Simulation summary

## rhombohedral SrCaSeS (R3m, No. 160)
r²SCAN+rVV10 and r²SCAN results
mean longitudinal polar phonon: 34 meV

## trigonal strontium palladium tungsten oxide SrPdWO$_6$ (P312, No. 149)
r²SCAN results
mean longitudinal polar phonon: 51 meV

## CuBr-IV
r²SCAN+rVV10 and r²SCAN results
mean longitudinal polar phonon: 14 meV

## tetragonal La$_2$HfN$_2$Se$_2$ (I4/mmm, No. 139)
r²SCAN results
mean longitudinal polar phonon: 42 meV

## rocksalt BaS
r²SCAN+rVV10 and r²SCAN results
mean longitudinal polar phonon: 32 meV

## monoclinic UO$_2$(O$_2$)·4H$_2$O (C2/c, No. 15)
r²SCAN+rVV10 and r²SCAN results
mean longitudinal polar phonon: 69 meV

## trigonal strontium calcium antimonide Sr$_2$CaSb$_2$ (P$\bar{3}$m1, No. 164)
r²SCAN+rVV10 and r²SCAN results
mean longitudinal polar phonon: 20 meV

## SrAg2SiSe2S2 (C2)
r²SCAN results
mean longitudinal polar phonon: 20 meV